Calculations on 237Np Mössbauer spectroscopy of rhombohedral NpZn3Cs2F12 (space group R-3m) with r2SCAN yield an isomer shift at Np nuclei (NpAl2 standard) of -6 mm/s.
Calculations on 237Np Mössbauer spectroscopy of orthorhombic Np2LiCsTe4 (space group Cmcm) with r2SCAN+rVV10 yield an isomer shift at Np nuclei (NpAl2 standard) of 26 mm/s.
Calculations on 237Np Mössbauer spectroscopy of monoclinic TlNpO5P (space group C2/c) with r2SCAN yield an isomer shift at Np nuclei (NpAl2 standard) of -4 mm/s.